Simulation summary

Rb2Mo3As3 (#187) / r²SCAN+rVV10 / formation enthalpy: -0.41 eV atom⁻¹
Y2CS (#194) / PBEsol / formation enthalpy: -1.35 eV atom⁻¹